Computed values

rhombohedral V3O3(PO4) (R3m) was studied in r2SCAN+U, where its hole effective mass mh* in the (001) plane equals 4.9 m_e and its effective hole mass along the crystallographic c axis equals 3.8 m_e.
Within r2SCAN+U+rVV10, Fe2OsBr8 (C2/m) is found to have an effective mass of holes along c* of 2.8 m_e, a m*h,b of 2.8 m_e and an a-axis hole effective mass of 15 m_e.
Within r2SCAN, tetragonal silver gallium aluminum oxide (Ag2GaAlO4) (I-4) is found to have a hole effective mass mh* in the (001) plane of 2.3 m_e.
monoclinic sodium bismuth plutonium telluride (Na3BiPu2Te6) (C2/m) was studied in r2SCAN+rVV10, where its m*h,b equals 1.6 m_e, its hole effective mass at 9° from the c* axis equals 3.3 m_e and its mh at 9° to [100] equals 4.8 m_e.
Within r2SCAN+rVV10, tetragonal thallium gadolinium telluride (Tl9GdTe6) (I4/m) is found to have a hole effective mass mh* in the (001) plane of 0.40 m_e and an effective hole mass along the crystallographic c axis of 0.32 m_e.
Ac3Cu2GaO9 (P-3m1) was studied in r2SCAN, where its hole effective mass mh* in the (001) plane equals 1.0 m_e and its effective hole mass along the crystallographic c axis equals 0.87 m_e.
triclinic USe2O7 (P-1) was studied in r2SCAN+rVV10, where its mh* at 2° from [1−10] equals 1.4 m_e, its mh* at 21° from [110] equals 2.9 m_e and its hole effective mass at 7° from the c* axis equals 4.5 m_e.
monoclinic rubidium barium uranium telluride (Rb2BaUTe4) (P2/m) was studied in r2SCAN+rVV10, where its m*h,b equals 0.50 m_e and its effective hole mass along the crystallographic c axis equals 45 m_e.
monoclinic Ba2CaCuMn2F14 (C2/c) was studied in r2SCAN+U, where its m*h,b equals 5.5 m_e.
monoclinic potassium magnesium palladium oxide (K2MgPd2O6) (C2/m) was studied in r2SCAN, where its mh at 5° to [100] equals 1.2 m_e, its m*h,b equals 2.2 m_e and its hole effective mass at 5° from the c* axis equals 9.6 m_e.
Within r2SCAN, NaRaScSi2O7 (P21/m) is found to have a m*h,b of 2.1 m_e, a mh at 19° to [100] of 2.6 m_e and a hole effective mass at 19° from the c* axis of 4.3 m_e.
triclinic RbAg(SO4)2 (P-1) was studied in r2SCAN, where its mh* at 9° from [110] equals 2.3 m_e, its mh* at 13° from [1−1−1] equals 4.7 m_e and its mh* at 17° from [1−11] equals 7.0 m_e.
orthorhombic rubidium calcium copper chloride (Rb2CaCuCl5) (Cmc21) was studied in r2SCAN+rVV10, where its a-axis hole effective mass equals 1.4 m_e and its effective hole mass along the crystallographic c axis equals 6.4 m_e.
Within r2SCAN+rVV10, AuIn5Se8 (C2) is found to have a mh* at 17° from [101] of 0.35 m_e, a mh* at 17° from [10−1] of 0.92 m_e and a m*h,b of 1.2 m_e.
K3La3HfS8 (R-3m) was studied in r2SCAN+rVV10, where its hole effective mass mh* in the (001) plane equals 1.4 m_e and its effective hole mass along the crystallographic c axis equals 5.7 m_e.
orthorhombic SrAg2GeO4 (I222) was studied in r2SCAN, where its a-axis hole effective mass equals 0.67 m_e, its m*h,b equals 0.88 m_e and its effective hole mass along the crystallographic c axis equals 2.8 m_e.
tetragonal NdOCl (neodymium oxychloride) (P4/nmm) was studied in r2SCAN, where its hole effective mass mh* in the (001) plane equals 1.8 m_e and its effective hole mass along the crystallographic c axis equals 7.5 m_e.
triclinic C5H12MnN2O9 (P-1) was studied in r2SCAN+U+rVV10, where its a-axis hole effective mass equals 8.9 m_e.
rhombohedral Na2HgGeBr6 (R3) was studied in r2SCAN+rVV10, where its hole effective mass mh* in the (001) plane equals 9.4 m_e and its effective hole mass along the crystallographic c axis equals 6.8 m_e.
Within r2SCAN+U+rVV10, rhombohedral silver manganese chloride (Ag2MnCl6) (R-3) is found to have a hole effective mass mh* in the (001) plane of 2.5 m_e and an effective hole mass along the crystallographic c axis of 4.7 m_e.
tetragonal KBH4 (potassium tetrahydroborate) (P42/nmc) was studied in r2SCAN, where its hole effective mass mh* in the (001) plane equals 2.5 m_e and its effective hole mass along the crystallographic c axis equals 14 m_e.
Within r2SCAN, orthorhombic lanthanum palladium oxide (La2PdO4) (Cmce) is found to have an effective hole mass along the crystallographic c axis of 1.4 m_e and a m*h,b of 1.5 m_e.
monoclinic NiSe2O5 (nickel diselenite) (C2/c) was studied in r2SCAN+U, where its effective hole mass along the crystallographic c axis equals 1.8 m_e, its mh* (⊥ bc plane) equals 3.8 m_e and its m*h,b equals 4.0 m_e.
Cs2YPuSe4 (P2/m) was studied in r2SCAN+rVV10, where its m*h,b equals 0.32 m_e, its mh at 8° to [100] equals 1.3 m_e and its hole effective mass at 8° from the c* axis equals 6.3 m_e.